Computed values

With GGA-PBEsol, we obtain for RbLaHf2S6 in P4/mmm a unit cell volume of 237.7 Å³ and a number of atoms in the cell of 10.